Calculated properties

r2SCAN+rVV10 run on HfSe2O6 [P21/c, no. 14] finished: magnetic moment per formula unit = 0.00 μB
HSE06+D3 run on chalcopyrite MgGeP2 finished: magnetic moment per formula unit = 0.00 μB
r2SCAN+U+rVV10 run on WFeBr3Cl3 [Cc, no. 9] finished: magnetic moment per formula unit = 0.00 μB
r2SCAN+U run on CsNiAsF6 [C2] finished: magnetic moment per formula unit = 2.00 μB
PBEsol+SOC run on Fe2RhAu [I4/mmm] finished: magnetic moment per formula unit = 6.49 μB
r2SCAN+rVV10 run on PbO4H4 [Cc, no. 9] finished: magnetic moment per formula unit = 0.00 μB
r2SCAN+rVV10 run on Ba2P2PoS5 [P1, no. 1] finished: magnetic moment per formula unit = 0.00 μB
r2SCAN run on KCrTe2 [Fd-3m] finished: magnetic moment per formula unit = 3.0 μB
PBEsol run on CrMnBi2 [Pnnm] (remark: another spin order may be lower) finished: magnetic moment per formula unit = 6.14 μB
PBE run on Sn4CoZr2 [Cmcm, no. 63] (remark: another spin order may be lower) finished: magnetic moment per formula unit = 0.65 μB
r2SCAN+rVV10 run on FeCoCsSe3 [Ama2, no. 40] finished: magnetic moment per formula unit = 0.00 μB
r2SCAN+rVV10 run on In4CaI6 [P4/mnc, no. 128] finished: magnetic moment per formula unit = 0.00 μB
r2SCAN run on SnHgTl2S4 [I-42m, no. 121] finished: magnetic moment per formula unit = 0.00 μB
PBE run on Ir2CoRh [C2/m, no. 12] (remark: not the ground state) finished: magnetic moment per formula unit = 1.87 μB
r2SCAN run on Cr2VSi6 [C222, no. 21] (remark: the magnetic order is undecided) finished: magnetic moment per formula unit = 0.97 μB
HSE06 run on SrBiNiTaO6 [R3] finished: magnetic moment per formula unit = 0.00 μB